Q: What does PET-OMAD-S+D3(BJ) (machine-learned potential) give for trigonal Mo₂S₃Se (No. 156)?
A: The volume of the unit cell (6 atoms) is 101.1 Å³.

Task: estimate the DFT (LDA) result for HfNbCN (R3m).
Answer: unit cell volume (hexagonal axes, 12 atoms) 132.9 Å³ and volume per atom 11.08 Å³

Task: estimate the DFT-r2SCAN result for hexagonal Rh₃InSnSb (No. 187).
Answer: unit cell volume (Z = 1) 116.7 Å³

Task: estimate the DFT-r2SCAN result for monoclinic Na₅LuW₄O₁₆ (No. 10).
Answer: unit cell volume 377.5 Å³, number of atoms in the cell 26 and volume per atom 14.52 Å³